DFT results

Within HSE06, Sr2Ca3Pt2 [C2/m] is found to have a Debye characteristic temperature from elastic data of 175.2 K.
Within PET-OMat-S (machine-learned potential), RuCrIr6 [P4/mmm] (remark: not the ground state) is found to have a Debye characteristic temperature from elastic data of 444.6 K.
CoNi3Al8 [Pm-3m] was studied in HSE06, where its Debye characteristic temperature from elastic data equals 464.2 K.
Within vdW-DF3-opt2, TaZnAl2 [I4/mmm] is found to have a Debye characteristic temperature from elastic data of 438.3 K.
Within r²SCAN, CuScO2 [C2/m] is found to have a Debye characteristic temperature from elastic data of 465.0 K.
ZrTa2CN2 [I4mm] was studied in PBEsol, where its Debye characteristic temperature from elastic data equals 549.8 K.
GeHf2Te3 [P-3m1] was studied in HSE06, where its Debye characteristic temperature from elastic data equals 153.9 K.
Pd2CuSn [P4/mmm] was studied in PBEsol, where its Debye characteristic temperature from elastic data equals 302.2 K.